DFT results

Q: What does r2SCAN+U give for the (010) face of monoclinic Rb₂Ni(SeO₄)₂·6H₂O [P2₁/c] (top layer O, then OH, from the bulk band edges)?
A: The surface electron affinity is 2.5 eV.